We ran DFT-r2SCAN on cubic K2LiAlF6 and found that its isochoric molar heat capacity at 50 K is 32 J/(mol K), its isochoric molar heat capacity at 100 K is 98 J/(mol K), its isochoric molar heat capacity at 200 K is 176 J/(mol K), its isochoric molar heat capacity at 298 K is 209 J/(mol K), its isochoric molar heat capacity at 600 K is 238 J/(mol K) and its isochoric molar heat capacity at 1000 K is 245 J/(mol K).

We ran r2SCAN+rVV10 on B2S2O9 in C2 and found that its isochoric molar heat capacity at 50 K is 18 J/(mol K), its isochoric molar heat capacity at 100 K is 53 J/(mol K), its isochoric molar heat capacity at 200 K is 120 J/(mol K), its isochoric molar heat capacity at 298 K is 173 J/(mol K), its isochoric molar heat capacity at 600 K is 260 J/(mol K) and its isochoric molar heat capacity at 1000 K is 296 J/(mol K).

We ran DFT-r2SCAN on ScTaO4 in Pnc2 and found that its isochoric molar heat capacity at 50 K is 12.6 J/(mol K), its isochoric molar heat capacity at 100 K is 40.8 J/(mol K), its isochoric molar heat capacity at 200 K is 86.4 J/(mol K), its isochoric molar heat capacity at 298 K is 111.6 J/(mol K), its isochoric molar heat capacity at 600 K is 137.4 J/(mol K) and its isochoric molar heat capacity at 1000 K is 145.2 J/(mol K).

Measurements on In2O3 (Ia-3) find a heat capacity of 92 J/(mol K) (298.15 K). We ran DFT-r2SCAN on bixbyite In2O3 in Ia-3 and found that its isochoric molar heat capacity at 50 K is 15.0 J/(mol K), its isochoric molar heat capacity at 100 K is 41.0 J/(mol K), its isochoric molar heat capacity at 200 K is 79.5 J/(mol K), its isochoric molar heat capacity at 298 K is 99.0 J/(mol K), its isochoric molar heat capacity at 600 K is 117.0 J/(mol K) and its isochoric molar heat capacity at 1000 K is 122.0 J/(mol K).

We ran DFT-r2SCAN on Li2CdSiO4 in Pnma and found that its isochoric molar heat capacity at 50 K is 19.2 J/(mol K), its isochoric molar heat capacity at 100 K is 48.0 J/(mol K), its isochoric molar heat capacity at 200 K is 104.0 J/(mol K), its isochoric molar heat capacity at 298 K is 137.6 J/(mol K), its isochoric molar heat capacity at 600 K is 178.4 J/(mol K) and its isochoric molar heat capacity at 1000 K is 191.2 J/(mol K).

When NiPdGe in P4/nmm is calculated with DFT-r2SCAN, the isochoric molar heat capacity at 50 K is 20.1 J/(mol K), the isochoric molar heat capacity at 100 K is 46.2 J/(mol K), the isochoric molar heat capacity at 200 K is 64.8 J/(mol K), the isochoric molar heat capacity at 298 K is 69.9 J/(mol K), the isochoric molar heat capacity at 600 K is 73.5 J/(mol K) and the isochoric molar heat capacity at 1000 K is 74.4 J/(mol K).

We ran DFT-r2SCAN on orthorhombic dicalcium silicide (Ca2Si) in Pnma and found that its isochoric molar heat capacity at 50 K is 18.9 J/(mol K), its isochoric molar heat capacity at 100 K is 45.9 J/(mol K), its isochoric molar heat capacity at 200 K is 65.1 J/(mol K), its isochoric molar heat capacity at 298 K is 70.2 J/(mol K), its isochoric molar heat capacity at 600 K is 73.5 J/(mol K) and its isochoric molar heat capacity at 1000 K is 74.4 J/(mol K).

We ran r2SCAN+rVV10 on Ti(H2PO4)(PO4) in P21/c and found that its isochoric molar heat capacity at 50 K is 27 J/(mol K), its isochoric molar heat capacity at 100 K is 72 J/(mol K), its isochoric molar heat capacity at 200 K is 142 J/(mol K), its isochoric molar heat capacity at 298 K is 188 J/(mol K), its isochoric molar heat capacity at 600 K is 260 J/(mol K) and its isochoric molar heat capacity at 1000 K is 290 J/(mol K).